Simulation summary

Q: What does r2SCAN with HSE06 band edges give for O_i in YP5O14 (C2/c)?
A: The zero phonon line (electron capture at charge -1) is 4.62 eV, the relaxation energy (electron capture at charge -1) is 2.40 eV, the emission peak if radiative (electron capture at charge -1) is 2.22 eV and the emission width at 300 K (electron capture at charge -1) is 0.99 eV.

Task: estimate the r²SCAN result for Li2AgSbS4 (I-4).
Answer: nearest neighbours (Sb–S) 2.36 Å, nearest neighbours (Li–S) 2.42 Å and nearest neighbours (Ag–S) 2.54 Å

Q: What does r2SCAN+rVV10 give for a HfN(100)/LiBr(100) stack?
A: The shortest distance across is 2.06 Å and the interface dipole is 0.54 eV.

Q: What does r2SCAN+U give for Ni3VSb2(PO4)6 (R3)?
A: The formation energy is -2.04 eV/atom.